Computed values

Al₂BaSi₂ (I4/mmm) | DFT-r2SCAN | volume of the unit cell 223.2 Å³ | number of atoms in the cell 10
PdRh₂Ru (R3̄m) | PET-OMat-S (machine-learned potential) | cell volume (hexagonal axes) 171.4 Å³ | number of atoms in the cell 12
K₇NaO₄ (Imm2) | DFT-PBEsol | cell volume 569.9 Å³ | number of formula units Z 2
SSe₃Te₂Y₄ (C2) | DFT-r2SCAN | cell volume 634.9 Å³ | number of formula units Z 2
Cu₂InS₄Tl (I4̄) | PET-OMat-S (machine-learned potential) | volume of the conventional unit cell (16 atoms) 357.3 Å³
AuInSe2 (R-3m) | PET-OMAD-S (machine-learned potential) | unit cell volume (hexagonal axes, 12 atoms) 325.9 Å³
Ag₂Na₂Te₄Th (C2/m) | r²SCAN+rVV10 | volume of the conventional unit cell (Z = 2) 528.3 Å³
Na3PaGe2Te6 (C2/m) | r²SCAN+rVV10 | volume of the conventional unit cell 719.0 Å³ | number of formula units Z 2
MgO₄Se (I4̄) | revTPSS | unit cell volume 229.1 Å³ | number of atoms in the cell 12 | volume per atom 19.09 Å³
KUTiO5 (C2/c) | r²SCAN+U | conventional cell volume 526.7 Å³ | number of atoms in the cell 32 | volume per atom 16.46 Å³
AgCu₆Mo₅O₂₄V (P1) | r²SCAN+U | cell volume (Z = 1) 515.0 Å³ | volume per atom 13.92 Å³
RhGeO2 (R-3m) | DFT-r2SCAN | unit cell volume (hexagonal axes, 12 atoms) 151.9 Å³ | volume per atom 12.66 Å³